DFT results

tetragonal Ge2 La1 Mg1 (P4/mmm)
functional: PBEsol
unit cell volume (Z = 1): 88.61 Å³

monoclinic Nb1 Se5 W1 (P2₁/m)
functional: r2SCAN+rVV10
unit-cell volume: 308.1 Å³
number of atoms in the cell: 14
volume per atom: 22.01 Å³